Computed values

InGa2Al2As5 [R3m]
functional: DFT-PBEsol
cell volume (hexagonal axes, 30 atoms): 713.7 Å³

CdClF [R-3m]
functional: r2SCAN+rVV10
cell volume (hexagonal axes, 18 atoms): 337.1 Å³

orthorhombic Ga3BiO6F2 [Cmmm]
functional: optB86b-vdW
cell volume (24 atoms): 271.0 Å³

Fr2CeAgCl6 [Fm-3m]
functional: r2SCAN+U
cell volume: 1321 Å³
number of atoms in the cell: 40

Heusler SnCuRh2 [Fm-3m]
functional: DFT-r2SCAN
cell volume: 233.4 Å³
number of atoms in the cell: 16

rhombohedral K5NCl2 [R-3m]
functional: DFT-r2SCAN
cell volume (hexagonal axes): 732.0 Å³
number of atoms in the cell: 24

CdS [P63mc]
functional: PET-OMAD-S (machine-learned potential)
cell volume (Z = 16): 791.7 Å³

tetragonal KO4Cl [P42/nmc]
functional: MACE-MPA-0 (machine-learned potential)
cell volume: 206.4 Å³
number of atoms in the cell: 12

monoclinic ordered In0.75Al0.25N [Cm]
functional: DFT-PBEsol
cell volume: 230.3 Å³
number of atoms in the cell: 16

Mg3PdAl3Sn2 [P-62m]
functional: MACE-MPA-0 (machine-learned potential)
cell volume: 184.9 Å³
number of formula units Z: 1

tetragonal NbLiO3 [I4/mcm]
functional: DFT-r2SCAN
cell volume (40 atoms): 692.8 Å³

Li3Pa2US6 [C2/m]
functional: DFT-r2SCAN
cell volume (24 atoms): 495.6 Å³

rhombohedral SnPbO3 [R-3]
functional: r2SCAN+rVV10
cell volume (hexagonal axes): 491.5 Å³
number of atoms in the cell: 30
volume per atom: 16.38 Å³

rhombohedral PbMgLi2Ge2 [R3m]
functional: DFT-PBE
cell volume (hexagonal axes): 406.4 Å³
number of atoms in the cell: 18

hexagonal SnFe3Hf2 [P63/mmc]
functional: DFT-r2SCAN
cell volume (12 atoms): 192.5 Å³
volume per atom: 16.04 Å³

Rh2Al2Bi [P3m1]
functional: r2SCAN+rVV10
cell volume (80 atoms): 1408 Å³

SbF3 [Ama2]
functional: r2SCAN+rVV10
cell volume: 248.3 Å³
number of formula units Z: 4

hexagonal NaBC [P-6m2]
functional: PET-OMAD-S (machine-learned potential)
cell volume (3 atoms): 28.42 Å³

monoclinic SnIn2ZnN4 [Pm]
functional: DFT-PBEsol
cell volume: 116.1 Å³
number of formula units Z: 1

tetragonal K4OBrI [I4mm]
functional: DFT-HSE06
cell volume (Z = 2): 472.2 Å³

tetragonal Ga2SiS [I-42d]
functional: DFT-PBEsol
cell volume: 341.2 Å³
number of atoms in the cell: 16
volume per atom: 21.32 Å³

cubic SnIrNb [F-43m]
functional: DFT-r2SCAN
cell volume: 238.6 Å³
number of atoms in the cell: 12

Ra3BaO4 [Cmmm]
functional: optB86b-vdW
cell volume: 362.5 Å³
number of atoms in the cell: 16

orthorhombic MoReTa2P4 [Pmm2]
functional: DFT-PBEsol
cell volume: 117.6 Å³
number of atoms in the cell: 8
volume per atom: 14.69 Å³